| formula | symmetry | functional | result |
|---|---|---|---|
| SnIn2FeO6 | P1, triclinic | r2SCAN+U | electron density of states mass 0.24 m_e; effective density of conduction states at 300 K 2.9e+18 per cm³; distance to the next conduction band of its spin 2.97 eV; hole density of states mass 29 m_e; effective density of valence states at 300 K 3.9e+21 per cm³; distance to the next valence band of its spin 1.12 eV |
| MgNaCsTe2 | C2/m, monoclinic | r2SCAN+rVV10 | electron density of states mass 0.27 m_e; effective density of conduction states at 300 K 3.5e+18 per cm³; distance to the next conduction band 0.87 eV; hole mass 1.6 m_e; hole density of states mass 3.4 m_e; effective density of valence states at 300 K 1.6e+20 per cm³ |
| VMgTlCl6 | C2/c, monoclinic | r2SCAN+U+rVV10 | electron density of states mass 2.0 m_e; effective density of conduction states at 300 K 7.1e+19 per cm³; distance to the next conduction band of its spin 0.00 eV; distance to the conduction bottom of the other spin 1.21 eV; hole mass 5.1 m_e; hole density of states mass 4.0 m_e |
| AmLi6O6 | R-3m, rhombohedral | r²SCAN | electron density of states mass 23 m_e; effective density of conduction states at 300 K 2.7e+21 per cm³; distance to the next conduction band of its spin 0.95 eV; hole mass 30 m_e; hole density of states mass 15 m_e; effective density of valence states at 300 K 1.5e+21 per cm³ |
| ReCs2I5Br | I4mm, tetragonal | r2SCAN+rVV10 | electron density of states mass 2.2 m_e; effective density of conduction states at 300 K 8e+19 per cm³; distance to the next conduction band of its spin 0.10 eV; hole mass 0.97 m_e; hole density of states mass 1.9 m_e; effective density of valence states at 300 K 6.8e+19 per cm³ |
| C4H4Al2Br6N2 | P2_1/c, monoclinic | r2SCAN+rVV10 | electron density of states mass 16 m_e; effective density of conduction states at 300 K 1.6e+21 per cm³; distance to the next conduction band 0.00 eV; hole mass 4.7 m_e; hole density of states mass 5.1 m_e; effective density of valence states at 300 K 2.9e+20 per cm³ |
| TlKSiSe3 | C2/m, monoclinic | r2SCAN+rVV10 | electron density of states mass 1.6 m_e; effective density of conduction states at 300 K 5e+19 per cm³; distance to the next conduction band 0.92 eV; hole mass 1.1 m_e; hole density of states mass 2.9 m_e; effective density of valence states at 300 K 1.2e+20 per cm³ |
| CrSeS | P6_3mc, hexagonal | r2SCAN+rVV10 | electron density of states mass 5.3 m_e; effective density of conduction states at 300 K 3.1e+20 per cm³; distance to the next conduction band of its spin 0.00 eV; hole mass 1.8 m_e; hole density of states mass 4.3 m_e; effective density of valence states at 300 K 2.2e+20 per cm³ |
| strontium metaphosphate (SrP2O6) | P2_1, monoclinic | r²SCAN | electron density of states mass 0.51 m_e; effective density of conduction states at 300 K 9.3e+18 per cm³; distance to the next conduction band 0.33 eV; hole density of states mass 16 m_e; effective density of valence states at 300 K 1.6e+21 per cm³; distance to the next valence band 0.00 eV |
| Y2V2O7 | Fd-3m | r2SCAN+U | electron density of states mass 0.58 m_e; effective density of conduction states at 300 K 1.1e+19 per cm³; distance to the next conduction band of its spin 0.00 eV; distance to the conduction bottom of the other spin 1.01 eV; hole mass 11 m_e; hole density of states mass 18 m_e |
| CsNCl | P2_1/c, monoclinic | r2SCAN+rVV10 | electron density of states mass 18 m_e; effective density of conduction states at 300 K 2e+21 per cm³; distance to the next conduction band 0.00 eV; hole mass 2.4 m_e; hole density of states mass 12 m_e; effective density of valence states at 300 K 1.1e+21 per cm³ |
| RuLi6H8 | Fm-3m, cubic | r²SCAN | electron density of states mass 1.0 m_e; effective density of conduction states at 300 K 2.6e+19 per cm³; distance to the next conduction band 3.13 eV; hole mass 2.5 m_e; hole density of states mass 5.4 m_e; effective density of valence states at 300 K 3.1e+20 per cm³ |
| β-nickel diarsenate | - | r2SCAN+U | electron density of states mass 0.36 m_e; effective density of conduction states at 300 K 5.5e+18 per cm³; distance to the next conduction band of its spin 0.75 eV; hole mass 7.6 m_e; hole density of states mass 9.4 m_e; effective density of valence states at 300 K 7.2e+20 per cm³ |
| BaSeF | C2/m, monoclinic | r2SCAN+rVV10 | electron density of states mass 3.5 m_e; effective density of conduction states at 300 K 1.6e+20 per cm³; distance to the next conduction band 1.98 eV; hole mass 2.6 m_e; hole density of states mass 6.7 m_e; effective density of valence states at 300 K 4.4e+20 per cm³ |
| K2SiN2 | Ibam, orthorhombic | r²SCAN | electron density of states mass 0.41 m_e; effective density of conduction states at 300 K 6.6e+18 per cm³; distance to the next conduction band 1.90 eV; hole mass 1.6 m_e; hole density of states mass 2.1 m_e; effective density of valence states at 300 K 7.5e+19 per cm³ |
| AlCuNa2P2 | Ibam, orthorhombic | r²SCAN | electron density of states mass 1.1 m_e; effective density of conduction states at 300 K 2.9e+19 per cm³; distance to the next conduction band 0.31 eV; hole mass 0.54 m_e; hole density of states mass 0.78 m_e; effective density of valence states at 300 K 1.7e+19 per cm³ |
| Na3YbCl6 | R3 | r2SCAN+rVV10 | electron density of states mass 21 m_e; effective density of conduction states at 300 K 2.5e+21 per cm³; hole mass 7.7 m_e; hole density of states mass 8.8 m_e; effective density of valence states at 300 K 6.5e+20 per cm³; distance to the next valence band of its spin 0.00 eV |
| FrCuNpTe3 | Cmcm | r2SCAN+rVV10 | electron density of states mass 4.6 m_e; effective density of conduction states at 300 K 2.5e+20 per cm³; distance to the next conduction band of its spin 0.02 eV; hole mass 1.8 m_e; hole density of states mass 2.9 m_e; effective density of valence states at 300 K 1.3e+20 per cm³ |
| MnV5P6O24 | P1, triclinic | r2SCAN+U | electron density of states mass 12 m_e; effective density of conduction states at 300 K 1e+21 per cm³; distance to the next conduction band of its spin 0.42 eV; distance to the conduction bottom of the other spin 1.31 eV; hole mass 30 m_e; hole density of states mass 13 m_e |
| CoFr3Br5 | I4/mcm, tetragonal | r2SCAN+U+rVV10 | electron density of states mass 8.2 m_e; effective density of conduction states at 300 K 5.9e+20 per cm³; distance to the next conduction band of its spin 0.00 eV; distance to the conduction bottom of the other spin 1.14 eV; hole mass 3.3 m_e; hole density of states mass 7.7 m_e |
| C6H7N5O4S | P-1, triclinic | r2SCAN+rVV10 | electron density of states mass 11 m_e; effective density of conduction states at 300 K 8.5e+20 per cm³; distance to the next conduction band 0.17 eV; hole density of states mass 21 m_e; effective density of valence states at 300 K 2.4e+21 per cm³; distance to the next valence band 0.01 eV |
| CoBaP2O7 | P2_1/c, monoclinic | r2SCAN+U | electron density of states mass 22 m_e; effective density of conduction states at 300 K 2.5e+21 per cm³; distance to the next conduction band of its spin 0.00 eV; hole mass 18 m_e; hole density of states mass 9.1 m_e; effective density of valence states at 300 K 6.8e+20 per cm³ |
| Tm3CeS6 | P2_1/m, monoclinic | r²SCAN | electron density of states mass 0.82 m_e; effective density of conduction states at 300 K 1.9e+19 per cm³; distance to the next conduction band of its spin 0.35 eV; hole density of states mass 22 m_e; effective density of valence states at 300 K 2.5e+21 per cm³; distance to the next valence band of its spin 0.00 eV |
| C12H10CoKN10 | C2/c, monoclinic | r2SCAN+rVV10 | electron density of states mass 13 m_e; effective density of conduction states at 300 K 1.2e+21 per cm³; distance to the next conduction band 0.00 eV; hole mass 6.1 m_e; hole density of states mass 5.2 m_e; effective density of valence states at 300 K 3e+20 per cm³ |
| PdSrRbF6 | Imma, orthorhombic | r²SCAN | electron density of states mass 5.2 m_e; effective density of conduction states at 300 K 2.9e+20 per cm³; distance to the next conduction band of its spin 0.00 eV; hole mass 4.6 m_e; hole density of states mass 12 m_e; effective density of valence states at 300 K 1e+21 per cm³ |
| AgRb3F4 | Pmn2_1, orthorhombic | r²SCAN | electron density of states mass 0.58 m_e; effective density of conduction states at 300 K 1.1e+19 per cm³; distance to the next conduction band 0.76 eV; hole mass 5.5 m_e; hole density of states mass 7.7 m_e; effective density of valence states at 300 K 5.3e+20 per cm³ |
| Tutton salt K2Co(SO4)2·6H2O | - | r2SCAN+U | electron density of states mass 22 m_e; effective density of conduction states at 300 K 2.5e+21 per cm³; distance to the next conduction band of its spin 0.00 eV; distance to the conduction bottom of the other spin 0.96 eV; hole density of states mass 14 m_e; effective density of valence states at 300 K 1.4e+21 per cm³ |
| RhNa3F6 | P2_1/c, monoclinic | r²SCAN | electron density of states mass 14 m_e; effective density of conduction states at 300 K 1.3e+21 per cm³; distance to the next conduction band 0.00 eV; hole mass 30 m_e; hole density of states mass 20 m_e; effective density of valence states at 300 K 2.3e+21 per cm³ |
| C20H13I | R-3 | r2SCAN+rVV10 | electron density of states mass 20 m_e; effective density of conduction states at 300 K 2.3e+21 per cm³; distance to the next conduction band 0.72 eV; hole mass 4.9 m_e; hole density of states mass 12 m_e; effective density of valence states at 300 K 1e+21 per cm³ |
| BeSrRbBr5 | C2/c, monoclinic | r2SCAN+rVV10 | electron density of states mass 0.39 m_e; effective density of conduction states at 300 K 6.1e+18 per cm³; distance to the next conduction band 0.61 eV; hole mass 4.6 m_e; hole density of states mass 5.2 m_e; effective density of valence states at 300 K 3e+20 per cm³ |
| Mn3FeCr2P6O24 | P1, triclinic | r2SCAN+U | electron density of states mass 3.0 m_e; effective density of conduction states at 300 K 1.3e+20 per cm³; distance to the next conduction band of its spin 0.14 eV; hole mass 7.9 m_e; hole density of states mass 6.6 m_e; effective density of valence states at 300 K 4.3e+20 per cm³ |
| Os2NaCsO8 | P-3m1, trigonal | r²SCAN | electron density of states mass 11 m_e; effective density of conduction states at 300 K 8.8e+20 per cm³; distance to the next conduction band of its spin 0.09 eV; hole mass 28 m_e; hole density of states mass 15 m_e; effective density of valence states at 300 K 1.5e+21 per cm³ |